Computed values

CHf4N2 [#139]; PET-MAD-S 1.6 (machine-learned potential); unit cell volume: 189.3 Å³; number of formula units Z: 2
ordered Ge0.8Si0.2 [#12]; GFN1-xTB (tight binding); unit cell volume (20 atoms): 477.2 Å³; volume per atom: 23.86 Å³